Sc6FeRh5 in Immm by DFT-r2SCAN => unit-cell volume 391.2 Å³, number of formula units Z 2
Ca4Ti5N9 in C2/m by DFT-r2SCAN => unit-cell volume (36 atoms) 424.8 Å³
Zn5S2SeTe2 in R3m by DFT-PBEsol => unit-cell volume (hexagonal axes) 696.1 Å³, number of atoms in the cell 30
BiSO in I4/mmm by r2SCAN+D3(BJ)-ATM => unit-cell volume 224.0 Å³, number of formula units Z 4
YNbO3 in P-1 by DFT-r2SCAN => unit-cell volume 255.6 Å³, number of atoms in the cell 20
Y8O10(O2)F2 in C2/m by DFT-r2SCAN => unit-cell volume (44 atoms) 580.8 Å³
Ir3Ga in Pm-3m by DFT-r2SCAN => unit-cell volume 57.22 Å³, number of formula units Z 1, volume per atom 14.30 Å³
Cs3KRb2Au3F3 in Cm by DFT-r2SCAN => unit-cell volume (24 atoms) 762.4 Å³
Sc4NiZn3 in P4/mmm by DFT-r2SCAN => unit-cell volume (Z = 1) 141.6 Å³
Ba2AgTaO5 in Cmmm by DFT-r2SCAN => unit-cell volume (Z = 2) 292.3 Å³
La2MgNiO6 in R-3 by r2SCAN+U => unit-cell volume (hexagonal axes, Z = 3) 342.0 Å³
diaspore (aluminum oxyhydroxide) in Pnma by PBEsol, at 300 K with vibrations, on the crystal relaxed again in that => unit-cell volume (Z = 4) 118.1 Å³
SrHg2O2Cl2 in P2_1/c by DFT-r2SCAN => unit-cell volume (Z = 4) 577.6 Å³
NiZnTe in F-43m by DFT-PBEsol => unit-cell volume (Z = 4) 207.7 Å³
AgTaPt2 in Pmm2 by EAM (force field) => unit-cell volume 66.00 Å³, number of formula units Z 1
CsKSn4Cl10 in I422 by DFT-PBE => unit-cell volume 1008 Å³, number of formula units Z 2
MgCdSe2 in Amm2 by DFT-r2SCAN => unit-cell volume (16 atoms) 460.3 Å³
platinum silicide in I4/mcm by DFT-r2SCAN => unit-cell volume 318.2 Å³, number of formula units Z 8, volume per atom 19.89 Å³
ZnAl in R-3m by DFT-PBEsol => unit-cell volume (hexagonal axes, Z = 3) 91.82 Å³
TaFe4Pd in F-43m by DFT-PBEsol => unit-cell volume (Z = 4) 293.5 Å³
Pt2Si in P4/nmm by PET-OMat-S (machine-learned potential) => unit-cell volume 91.67 Å³, number of atoms in the cell 6
Zr2Sn2PtS10 in P-3m1 by r2SCAN+D3(BJ) => unit-cell volume 329.0 Å³, number of formula units Z 1, volume per atom 21.94 Å³
Mg8Zn8Si16BiAs31 in P1 by HSEsol => unit-cell volume 1426 Å³, number of formula units Z 1, volume per atom 22.28 Å³
copper cobalt tin sulfide in I-42m by vdW-DF3-opt2 => unit-cell volume (16 atoms) 307.2 Å³, volume per atom 19.20 Å³
Na2CaSnSTe3 in Cm by DFT-PBEsol => unit-cell volume 579.1 Å³, number of formula units Z 2
Ga2In2As3Sb in P3m1 by DFT-r2SCAN => unit-cell volume (8 atoms) 217.4 Å³
CsPbIBr2 in Pmn21 by DFT-PBEsol => unit-cell volume (Z = 4) 787.2 Å³
tantalum monoboride in P2_1/m by PET-MAD-S 1.6 (machine-learned potential) => unit-cell volume (Z = 2) 44.91 Å³
RbNaThBr6 in P-31c by r2SCAN+rVV10 => unit-cell volume (18 atoms) 690.3 Å³
LaO2 in I4/mmm by OFR2 => unit-cell volume (Z = 2) 79.75 Å³
RhSiTe in Pbca by r2SCAN+rVV10 => unit-cell volume (Z = 8) 452.6 Å³
TiRuO3 in R3c by MACE-MPA-0 (machine-learned potential) => unit-cell volume (hexagonal axes, Z = 6) 313.2 Å³